Calculated properties

compound & symmetry & method & result \\
\hline
rhombohedral double perovskite Ba₂BiSbO₆ & - & HISS & cell volume V (hexagonal axes, 30 atoms) 461.7 Å³; volume per atom 15.39 Å³ \\
Na₄SeS & I4₁/amd & r2SCAN+rVV10 & unit cell volume 579.1 Å³; number of formula units Z 4 \\
Mg₂InHf₃Ir₆ & Immm & HSEsol & conventional cell volume 381.6 Å³; number of atoms in the cell 24 \\
Tb₃Fe₅O₁₂ garnet & - & HSE06+D3 & unit cell volume 1869 Å³; number of atoms in the cell 160 \\
RbScS₂ & R3̄m & PBEsol & conventional cell volume (hexagonal axes) 282.1 Å³; number of atoms in the cell 12 \\
MnSe & Pmc2₁ & LDA & unit-cell volume (4 atoms) 86.12 Å³ \\
AcPd₃Au₂ & P6/mmm & r2SCAN & unit cell volume 120.5 Å³; number of atoms in the cell 6; volume per atom 20.08 Å³ \\
MgZnHg₄Se₆ & Cm & HSE06 & unit cell volume 667.2 Å³; number of atoms in the cell 24 \\
TlVCl6 & R-3 & r2SCAN+rVV10 & unit cell volume (hexagonal axes) 576.0 Å³; number of formula units Z 3; volume per atom 24.00 Å³ \\
HfNi₂Si₂ & I4/mmm & r2SCAN & volume of the unit cell 133.5 Å³; number of formula units Z 2 \\
W3Mo2Fe5P6 & Cm & PBE & unit cell volume 415.0 Å³; number of formula units Z 2 \\
B2 CoGa & - & LDA & unit cell volume 22.38 Å³; number of formula units Z 1; volume per atom 11.19 Å³ \\
ferrobustamite (Ca₅FeSi₆O₁₈) & - & r2SCAN & unit cell volume 384.6 Å³; number of atoms in the cell 30; volume per atom 12.82 Å³ \\
CdIn₂Se₄ & I4̄m2 & PET-MAD-S 1.6 (machine-learned potential) & cell volume V 352.8 Å³; number of atoms in the cell 14 \\
δ-WC & - & rSCAN & unit cell volume 20.86 Å³; number of atoms in the cell 2 \\
BaIr₂As₂ & I4/mmm & PET-OMat-S (machine-learned potential) & cell volume 219.1 Å³; number of atoms in the cell 10 \\
BP & P6̄m2 & rev-vdW-DF2 & cell volume (Z = 2) 63.93 Å³ \\
LiMnHf₂F₁₁ & Cm & PBE+U & cell volume 426.3 Å³; number of atoms in the cell 30 \\
GaBrCl₂ & P1 & rVV10 & unit-cell volume 201.2 Å³; number of formula units Z 2 \\
Li₂YBiS₄ & R3̄m & PBE & cell volume V (hexagonal axes, 24 atoms) 505.7 Å³; volume per atom 21.07 Å³ \\
ZrS₂ & Pbca & BEEF-vdW & cell volume 488.2 Å³; number of atoms in the cell 24 \\
CaW₂O₇ & Cmc2₁ & r2SCAN & unit cell volume 499.6 Å³; number of formula units Z 4; volume per atom 12.49 Å³ \\
CrTiCN & Pm & r2SCAN & conventional cell volume 37.66 Å³; number of atoms in the cell 4 \\
pyrochlore Bi₂Rh₂O₇ & - & LAK & cell volume 1125 Å³; number of atoms in the cell 88 \\
Sr₄Bi₂O & I4/mmm & r2SCAN+rVV10 & unit cell volume (14 atoms) 436.2 Å³ \\
Zr₂MoAu & P4/mmm & MS-PBEl & unit-cell volume (Z = 1) 76.27 Å³; volume per atom 19.07 Å³ \\
RuPt₂Al₄ & R3̄m & PBEsol & cell volume V (hexagonal axes) 315.0 Å³; number of formula units Z 3; volume per atom 15.00 Å³ \\
ScRu₂GaC & Cmcm & r2SCAN & unit-cell volume (20 atoms) 282.2 Å³; volume per atom 14.11 Å³ \\
Cd₂Zn₃S₄Te & R3m & r2SCAN & cell volume V (hexagonal axes) 703.2 Å³; number of formula units Z 3 \\
MnTiN & P4/nmm & r2SCAN & unit cell volume (Z = 2) 66.78 Å³ \\
NaInSn₂Sb₄ & I4̄ & r2SCAN & volume of the unit cell (Z = 2) 585.6 Å³ \\
VMnNi₄ & C2/m & r2SCAN & cell volume V 134.9 Å³; number of formula units Z 2 \\